At the DFT-r2SCAN level, NaYb2TaO6 (Pmn21) shows an energy above hull of 38 meV/atom, a cohesive energy of 6.16 eV/atom, a density of 7.95 g/cm³ and a formation energy with spin-orbit coupling of -3.168 eV/atom.

At the r2SCAN+rVV10 level, Ag$_3$BiSe$_3$ (R-3, No. 148) shows an energy above hull of 55 meV/atom, a cohesive energy of 3.07 eV/atom, a density of 7.62 g/cm³ and a formation energy with spin-orbit coupling of -0.150 eV/atom.

At the r2SCAN+U+rVV10 level, CoPa$_6$Cl$_{15}$ (Im-3m, No. 229) shows an energy above hull of 120 meV/atom, a density of 5.04 g/cm³ and a formation energy with spin-orbit coupling of -1.791 eV/atom.

According to r2SCAN+rVV10, ordered Ga$_{0.5}$Al$_{0.5}$Sb (R3m, No. 160) has an energy above hull of 3 meV/atom, a cohesive energy of 3.31 eV/atom, a density of 4.90 g/cm³ and a formation energy with spin-orbit coupling of -0.218 eV/atom.